DFT results

Q: What does r2SCAN+rVV10 give for Bi$_{5}$Al$_{3}$Br$_{12}$ in R$\bar{3}$c?
A: The cell volume (hexagonal axes, 120 atoms) is 4020 Å³.